DFT results

- intermetallic Li2ZnSn2 (space group I41/amd, #141): r²SCAN unit cell volume (Z = 4) 406.0 Å³
- intermetallic Co2Cu2Al3 (space group I4mm, #107): PET-OMat-S (machine-learned potential) cell volume V 171.2 Å³, number of formula units Z 2
- trirutile Li2GeF6: r2SCAN+rVV10 volume of the unit cell (Z = 2) 178.6 Å³
- intermetallic Tm3Pt2Ga9 (space group Immm, #71): r²SCAN cell volume (28 atoms) 499.2 Å³
- intermetallic TiTaCo3Ir (space group R3m, #160): PBEsol cell volume (hexagonal axes, Z = 3) 231.5 Å³, volume per atom 12.86 Å³
- SnGe (tin germanide) (space group C2/m, #12): GFN1-xTB (tight binding) volume of the conventional unit cell 158.1 Å³, number of formula units Z 4
- KInO2 (potassium indium oxide) (space group R3m, #160): MACE-MPA-0 (machine-learned potential) cell volume (hexagonal axes, Z = 3) 182.8 Å³, volume per atom 15.24 Å³
- In2N (indium nitride) (space group R-3m, #166): PET-MAD-S 1.6 (machine-learned potential) volume of the conventional unit cell (hexagonal axes, 18 atoms) 314.4 Å³